## InGa2PAs2 in Cm
r2SCAN results
speed of sound (longitudinal, polycrystalline): 5.003 km s⁻¹
polycrystalline transverse sound velocity: 2.886 km s⁻¹
Debye temperature from elastic constants: 332.5 K

## V6IrAl in Pm-3
PET-OMat-S (machine-learned potential) results
speed of sound (longitudinal, polycrystalline): 6.142 km s⁻¹
polycrystalline transverse sound velocity: 3.301 km s⁻¹
Debye temperature from elastic constants: 458.9 K

## InGa3Sb2As2 in Pm
PBEsol results
speed of sound (longitudinal, polycrystalline): 4.153 km s⁻¹
polycrystalline transverse sound velocity: 2.337 km s⁻¹
Debye temperature from elastic constants: 258.4 K

## MnFeSn2 in Fm-3m
PET-OMat-S (machine-learned potential) results
speed of sound (longitudinal, polycrystalline): 4.005 km s⁻¹
polycrystalline transverse sound velocity: 1.800 km s⁻¹
Debye temperature from elastic constants: 242.5 K

## VCo3Te4 in P-43m
PET-OMat-S (machine-learned potential) results
speed of sound (longitudinal, polycrystalline): 2.532 km s⁻¹
polycrystalline transverse sound velocity: 1.097 km s⁻¹
Debye temperature from elastic constants: 129.7 K

## LiScRhSb in F-43m
SevenNet-0 (machine-learned potential) results
speed of sound (longitudinal, polycrystalline): 4.543 km s⁻¹
polycrystalline transverse sound velocity: 1.688 km s⁻¹
Debye temperature from elastic constants: 222.8 K

## tristrontium diarsenide in Immm
r2SCAN results
speed of sound (longitudinal, polycrystalline): 3.589 km s⁻¹
polycrystalline transverse sound velocity: 1.885 km s⁻¹
Debye temperature from elastic constants: 182.9 K

## PdNi2AgCu2 in Cmmm
PBEsol results
speed of sound (longitudinal, polycrystalline): 4.889 km s⁻¹
polycrystalline transverse sound velocity: 2.500 km s⁻¹
Debye temperature from elastic constants: 341.1 K